Simulation summary

We ran r²SCAN on SrRhSn2 in Cmcm and found that its Sn-site V_zz is 12.8 ×10²¹ V/m² and its electric field gradient asymmetry η at the tin nucleus is 0.34.